Simulation summary

Compound, Symmetry, Functional, Result
AgPt2La5, I4/mcm, DFT (r2SCAN), modulus of rigidity (G) 7.5 GPa; E 21.4 GPa; ν 0.42; density ρ 8.45 g/cm3; K 44.4 GPa; elastic anisotropy index Aᵁ 0.55
Fe5Sb(PO4)6, P1, r²SCAN+U, modulus of rigidity (G) 44.7 GPa; E 121 GPa; ν 0.36; density ρ 3.64 g/cm3; K 139 GPa; elastic anisotropy index Aᵁ 1.0
Pd5Mg2Te, Pbam, DFT (r2SCAN), modulus of rigidity (G) 30 GPa; E 84 GPa
Sn4CuIr2, R-3m, DFT (r2SCAN), modulus of rigidity (G) 39.7 GPa; E 107 GPa; ν 0.35; density ρ 10.8 g/cm3; K 115 GPa; elastic anisotropy index Aᵁ 0.40